First-principles data

HSE gives TlSbO3 (P6322) a calculated direct gap E_g^dir of 3.26 eV.
HSE predicts that K2TlUCl8 (P2/m) has a calculated direct gap E_g^dir of 1.29 eV.
HSE gives C10H20I2N2O2Si2 (P21/c) a calculated direct gap E_g^dir of 4.40 eV, a calculated band gap in the presence of spin-orbit coupling of 4.13 eV and a calculated lowest direct bandgap including spin-orbit interaction of 4.13 eV.
HSE predicts that KYZnTe3 (Cmcm) has a calculated direct gap E_g^dir of 2.13 eV, a calculated band gap in the presence of spin-orbit coupling of 1.82 eV and a calculated lowest direct bandgap including spin-orbit interaction of 1.88 eV.
HSE gives Bi3SbTe6 (P21/m) a calculated direct gap E_g^dir of 0.98 eV, a calculated band gap in the presence of spin-orbit coupling of 0.54 eV, a theoretical density of 6.89 g/cm^3 and a formation energy ΔE_cp relative to the most competing phases of 32 meV per atom.
HSE gives Pt2SeS (P-4m2) a calculated direct gap E_g^dir of 1.47 eV, a calculated band gap in the presence of spin-orbit coupling of 1.38 eV and a calculated lowest direct bandgap including spin-orbit interaction of 1.38 eV.
HSE gives KFeO2 (R3) a calculated direct gap E_g^dir of 3.87 eV, a theoretical density of 2.85 g/cm^3 and a formation energy ΔE_cp relative to the most competing phases of 72 meV per atom.
HSE predicts that RbCuCl3 (rubidium copper trichloride) (C2/c) has a calculated direct gap E_g^dir of 2.72 eV.